DFT results

| crystal | space group | case | theory | remark | reciprocal of the direction-averaged inverse hole effective mass [m₀] |
|---|---|---|---|---|---|
| MgZnPb4Sn2Se4S4 | Pm | - | GGA-PBEsol | doubtful: the gap is so narrow that the bands may be inverted | 0.180 |
| BaAlBO3F2 | P63/m | at 12 GPa | LDA | doubtful | 4.936 |